Computed values

[r2SCAN] YPS (#62): C44 = 44.4 GPa, C55 = 44.8 GPa, C66 = 49.8 GPa
[r2SCAN] LaSnGe (lanthanum tin germanide) (#63): C44 = 26.6 GPa, C55 = 54.8 GPa, C66 = 48.2 GPa